DFT-r2SCAN run on Cr2AlSi3 (C2), no spin finished: G = 135 GPa, Young's modulus = 329 GPa
DFT-r2SCAN run on CaTa2N2 (R-3m) finished: G = 152 GPa, Young's modulus = 371 GPa
DFT-r2SCAN run on MgTiN₂ (R3̄m, #166) finished: G = 170 GPa, Young's modulus = 405 GPa
DFT-r2SCAN run on Co₃Au₅Ga₄ (P4/mmm, #123) finished: G = 34 GPa, Young's modulus = 96 GPa
r2SCAN+rVV10 run on Al₂O₂ClF (P2₁, #4) finished: G = 13 GPa, Young's modulus = 33 GPa
DFT-r2SCAN run on NiBe5B (P4/mmm) finished: G = 134 GPa, Young's modulus = 312 GPa
DFT-r2SCAN run on Gd₄NH₄ (P3̄m1, #164) finished: G = 33.3 GPa, Young's modulus = 87 GPa
DFT-r2SCAN run on LuScNiSi₂ (C2/m, #12) finished: G = 73.9 GPa, Young's modulus = 184 GPa